[r2SCAN] CuScZnZr (F-43m, cubic): conventional cell volume (16 atoms) = 284.8 Å³, volume per atom = 17.80 Å³
[r2SCAN] Al₃O₆Pt₇ (P-3m1, trigonal): conventional cell volume (16 atoms) = 188.5 Å³, volume per atom = 11.78 Å³
[r2SCAN] Ag₂Cu₃KP₂ (R-3m, rhombohedral): unit cell volume (hexagonal axes) = 454.0 Å³, number of atoms in the cell = 24
[LDA] L21 InPd₂Zr: unit cell volume = 271.0 Å³, number of formula units Z = 4